1. LuSc2Te2Br5 [P-1]: r²SCAN+D4 unit cell volume (20 atoms) 682.2 Å³
2. ordered Si₀.₅Sn₀.₅ [Cm, monoclinic]: PBE unit cell volume (12 atoms) 332.9 Å³, volume per atom 27.74 Å³
3. ZrAuIn [P6₃mc, hexagonal]: PET-OMAD-S (machine-learned potential) unit cell volume (Z = 2) 121.0 Å³
4. ZrNbRu₂ [Fm-3m, cubic]: PBEsol unit cell volume 257.9 Å³, number of atoms in the cell 16
5. ilmenite sodium bismuthate: optB88-vdW unit cell volume (hexagonal axes, 30 atoms) 440.1 Å³
6. ordered Zr₄Al₀.₅In₀.₅ [P4/m, tetragonal]: r²SCAN+SOC unit cell volume 222.4 Å³, number of atoms in the cell 10
7. Ge₅Si₇ [P3m1, trigonal]: r2SCAN unit cell volume 253.6 Å³, number of formula units Z 1
8. IrPt [Cmmm]: MACE-MPA-0 (machine-learned potential) unit cell volume 61.78 Å³, number of atoms in the cell 4
9. Mg₄Zn₄S₇Se [P3m1, trigonal]: HSE06 unit cell volume 347.4 Å³, number of formula units Z 1, volume per atom 21.71 Å³
10. Cu₄MnTe₄ [I-42m, tetragonal]: r2SCAN unit cell volume 420.8 Å³, number of formula units Z 2
11. ordered Hg₀.₅Zn₀.₅O [P6₃/mmc, hexagonal]: r²SCAN+rVV10 unit cell volume 105.9 Å³, number of atoms in the cell 8, volume per atom 13.24 Å³
12. LiSrSb [Pnma, orthorhombic]: r²SCAN+rVV10 unit cell volume 326.2 Å³, number of formula units Z 4
13. PdAu₂In [Fm-3m, cubic]: r2SCAN unit cell volume 281.1 Å³, number of formula units Z 4
14. Ta3Fe [Pm-3n]: r2SCAN unit cell volume (Z = 2) 131.7 Å³
15. Ca₂PaScP₄ [P2/m, monoclinic]: r2SCAN unit cell volume (Z = 1) 182.7 Å³
16. chalcopyrite AgAlS2 [I-42d]: B3LYP unit cell volume 357.1 Å³, number of atoms in the cell 16
17. stannite Cu2CdSnSe4 [I-42m]: vdW-DF unit cell volume (16 atoms) 444.3 Å³
18. Pt₄Sn [I4/m, tetragonal]: PBEsol unit cell volume 159.2 Å³, number of formula units Z 2, volume per atom 15.92 Å³
19. Ti3Ni2Si4 [C2/m]: r²SCAN+rVV10 unit cell volume (18 atoms) 241.9 Å³
20. Ru₄Co₄Si₃Ge [Pm, monoclinic]: PBEsol unit cell volume 142.0 Å³, number of formula units Z 1
21. Al3Ga3Sb2As4 [P3m1]: PBEsol unit cell volume 299.0 Å³, number of atoms in the cell 12, volume per atom 24.92 Å³
22. Cs₂SnF₄ [Pnma, orthorhombic]: r2SCAN unit cell volume (Z = 4) 644.3 Å³, volume per atom 23.01 Å³
23. Cs₂WOCl₅ [I4mm, tetragonal]: r2SCAN unit cell volume 536.4 Å³, number of atoms in the cell 18
24. cubic diamond (carbon): AM05 unit cell volume (8 atoms) 44.80 Å³